First-principles data

Compound	Space group	Functional	Result
La6Os2PtBr3	C2/m, #12	r2SCAN+rVV10	minimum lanthanum–osmium bond distance d_min 2.83 Å; minimum lanthanum–platinum bond distance d_min 2.94 Å; minimum lanthanum–bromine bond distance d_min 3.30 Å
SrCaMgAsP	Cmc21, #36	r2SCAN+rVV10	atomic volume 25.6 Å³/atom